{"formula": "Ti2CoRuSi2", "sg": "R3m", "xc": "PBEsol", "cell volume (hexagonal axes) [Å³]": 273.1, "number of atoms in the cell": 18, "volume per atom [Å³]": 15.17}
{"formula": "TaMo2", "sg": "Fmmm", "xc": "PBEsol", "cell volume [Å³]": 191.8, "number of formula units Z": 4}
{"formula": "niobium diselenide (NbSe2)", "sg": "P-6m2", "xc": "vdW-DF-cx", "cell volume (6 atoms) [Å³]": 128.0}
{"formula": "dicalcium silicate (Ca2SiO4)", "sg": "Pbam", "xc": "r2SCAN", "cell volume [Å³]": 154.6, "number of atoms in the cell": 14}
{"formula": "CaCu5-type LaCu5", "sg": "P6/mmm", "xc": "PW91", "cell volume [Å³]": 94.80, "number of formula units Z": 1, "volume per atom [Å³]": 15.80}
{"formula": "CoGa3", "sg": "P4_2/mnm", "xc": "PET-OMat-S (machine-learned potential)", "cell volume (16 atoms) [Å³]": 255.5, "volume per atom [Å³]": 15.97}
{"formula": "TlPb3S4", "sg": "Pm-3m", "xc": "r2SCAN", "cell volume [Å³]": 209.2, "number of formula units Z": 1}
{"formula": "NbZn", "sg": "P4/nmm", "xc": "optB88-vdW", "cell volume (Z = 2) [Å³]": 67.63}
{"formula": "MgHgGePbP4", "sg": "I-4", "xc": "rVV10", "cell volume (Z = 2) [Å³]": 406.9, "volume per atom [Å³]": 25.43}
{"formula": "ordered K2MgSn0.5Si0.5", "sg": "Amm2", "xc": "HSE06", "cell volume [Å³]": 593.8, "number of atoms in the cell": 16}
{"formula": "Pt3In5Ga", "sg": "I-4m2", "xc": "PET-OMat-S (machine-learned potential)", "cell volume (Z = 2) [Å³]": 394.4, "volume per atom [Å³]": 21.91}
{"formula": "MgV3N", "sg": "Pm-3m", "xc": "PET-OMat-S (machine-learned potential)", "cell volume (5 atoms) [Å³]": 64.29, "volume per atom [Å³]": 12.86}
{"formula": "Er2PdSn6", "sg": "Cmmm", "xc": "r2SCAN", "cell volume (Z = 2) [Å³]": 442.6}
{"formula": "KCdP", "sg": "P4/nmm", "xc": "PBEsol", "cell volume [Å³]": 150.2, "number of formula units Z": 2}
{"formula": "CrWO4", "sg": "Pc", "xc": "r2SCAN+U", "cell volume [Å³]": 127.4, "number of formula units Z": 2, "volume per atom [Å³]": 10.62}
{"formula": "MoTiC2", "sg": "P-3m1", "xc": "PBEsol", "cell volume [Å³]": 41.84, "number of formula units Z": 1}